Ga₂SiTe (I4̄2d) | r²SCAN and r²SCAN+rVV10 | ordinary index of refraction no (E ⊥ c) 3.506 | refractive index nc (E ∥ c) 3.468
Sr₂CaWN₄ (Pmn2₁) | r2SCAN | refractive index for light polarized along the a axis 2.162 | refractive index for light polarized along the b axis 2.128 | refractive index nc (E ∥ c) 2.166
Ba₂Se₃S (P1) | r²SCAN and r²SCAN+rVV10 | n for E ∥ (θ = 1° from z, φ = 135° from x) 2.090 | n for E ∥ (θ = 89° from z, φ = −15° from x) 2.249 | n for E ∥ (θ = 89° from z, φ = −105° from x) 2.971
Mg2ZnSeS2 (Cmc21) | r2SCAN | refractive index for light polarized along the a axis 2.092 | refractive index for light polarized along the b axis 2.100 | refractive index nc (E ∥ c) 2.131